We ran GGA-PBEsol on Sr2TiMoO6 in P4/mmm and found that its unit cell volume (Z = 1) is 120.9 Å³. We ran GGA-PBEsol on In4P3As in P3m1, trigonal and found that its cell volume is 208.4 Å³, its number of formula units Z is 1 and its volume per atom is 26.05 Å³. When Ni2ZnSn3Pb in Cm, monoclinic is calculated with GGA-PBEsol, the unit cell volume is 553.1 Å³ and the number of formula units Z is 4. When MnO3Cl in Cmc2_1, orthorhombic is calculated with GGA-PBE, the cell volume is 473.8 Å³ and the number of formula units Z is 4. We ran GGA-PBE on dicobalt phosphide in Fm-3m, cubic and found that its unit-cell volume is 136.9 Å³ and its number of formula units Z is 4. We ran PBE+U on AgFe4V3O12 in C2/m, monoclinic and found that its volume of the conventional unit cell (Z = 2) is 429.6 Å³ and its volume per atom is 10.74 Å³. We ran r²SCAN on Be5(BF4)2F8 in C2 and found that its cell volume is 554.8 Å³, its number of atoms in the cell is 46 and its volume per atom is 12.06 Å³. When Ag2TiCrS4 in P2/m, monoclinic is calculated with GGA-PBEsol, the cell volume V (Z = 1) is 143.1 Å³. When TiNbN2 in P-6m2, hexagonal is calculated with GGA-PBE, the volume of the conventional unit cell is 40.71 Å³ and the number of formula units Z is 1. When Hf2CN in P4/mmm, tetragonal is calculated with GGA-PBE, the cell volume is 48.38 Å³, the number of atoms in the cell is 4 and the volume per atom is 12.10 Å³. When KBiO2 in R-3m, rhombohedral is calculated with MACE-MPA-0 (machine-learned potential), the volume of the conventional unit cell (hexagonal axes) is 218.6 Å³, the number of atoms in the cell is 12 and the volume per atom is 18.22 Å³. We ran HISS+SOC on ScZr2N3 in P-3m1, trigonal and found that its unit cell volume (Z = 1) is 69.69 Å³.